DFT results

Task: estimate the r2SCAN result for La2CuSn (space group P2_1/m).
Answer: elastic constant (C11) 92.1 GPa, elastic constant (C12) 31.2 GPa, elastic constant (C13) 36.8 GPa, elastic constant (C22) 92.0 GPa, elastic constant (C23) 40.1 GPa and elastic constant (C33) 72.9 GPa

Q: What does r²SCAN+rVV10 give for RaAsF (space group Cmcm)?
A: The colour CIELAB (L*) is 50, the colour CIELAB (a*) is 30, the colour CIELAB (b*) is 7 and the colour CIELAB (C*) is 30.

Task: estimate the r²SCAN+rVV10 result for Tl8Se3Br2 (space group C2/m).
Answer: nearest neighbours (Tl–Se) 2.98 Å and nearest neighbours (Tl–Br) 3.00 Å

Q: What does r2SCAN give for Sc3IrPd2Sn3 (space group P-62m)?
A: The states at Fermi level with spin-orbit coupling is 0.34 per eV per atom.

Q: What does r2SCAN give for ZrTi2Ru3 (space group P4/mmm)?
A: The interband ε2 (0.5 eV) is 23, the interband ε2 (0.75 eV) is 27, the interband ε2 (1 eV) is 22, the interband ε2 (1.25 eV) is 21, the interband ε2 (1.5 eV) is 21 and the interband ε2 (2 eV) is 34.

Q: What does PBEsol give for TaIr3Al2 (space group P4/mmm)?
A: The lowest optical phonon at the zone centre (negative if imaginary) is 90.97 cm⁻¹, the resistivity from phonons at 300 K (in the basal plane) is 5.646 μΩ cm, the resistivity from phonons at 300 K (along c) is 5.414 μΩ cm and the electrons' mean free path at 300 K is 31.34 nm.

Task: estimate the r2SCAN result for Ca4ScGa5 (space group P4/mmm).
Answer: interband ε2 (3 eV) 10 and interband ε2 (5 eV) 5.0

Task: estimate the PBEsol result for Sn4SiGe3 (space group Pmm2) (remark: without LO-TO splitting).
Answer: highest zone-center phonon frequency 329 cm⁻¹

Task: estimate the r2SCAN result for Ag substituting for Ni (AgNi) (site 2 of 4) in Mn2Fe5Ni7 (space group P4/mmm) (doped with 14.3% silver) (remark: doubtful).
Answer: net spin moment of the cell 25.08 μB

Q: What does r²SCAN+rVV10 give for K3SnSb3 (space group Cm)?
A: The energy above hull is 14 meV/atom, the cohesive energy is 2.58 eV/atom, the density is 3.83 g/cm³ and the formation energy with spin-orbit coupling is -0.495 eV/atom.

Q: What does r²SCAN+rVV10 give for C6H10N3O6PZn (space group P-1)?
A: The electrons per atom (filled shells, O 2p) is 5.0, the band centre from the valence band top (filled shells, O 2p) is -3.07 eV, the electrons per atom (filled shells, N 2p) is 3.8, the band centre from the valence band top (filled shells, N 2p) is -5.97 eV, the electrons per atom (filled shells, H 1s) is 0.6 and the band centre from the valence band top (filled shells, H 1s) is -6.61 eV.

Q: What does r²SCAN+rVV10 give for Rb2LaCeTe4 (space group P2/m)?
A: The largest spin moment within a sphere is 1.05 μB.

Task: estimate the r²SCAN+rVV10 result for AcTe2 (space group P4/nmm).
Answer: net magnetic moment 0.00 μB per atom

Q: What does r²SCAN+rVV10 and r²SCAN give for K2P3 (space group Fddd)?
A: The strongest infrared line is 172 cm-1, the strongest infrared line's intensity is 118 km/mol, the total infrared intensity is 507 km/mol and the highest polar longitudinal frequency is 517 cm-1.

Q: What does r2SCAN give for Au2TaF3 (space group Pm)?
A: The net magnetic moment is 0.01 μB per atom.

Task: estimate the rev-vdW-DF2 result for Sn2Ge2SSe3 (space group Pm) (4 + 4 superlattice).
Answer: volume 24.9 Å³ per atom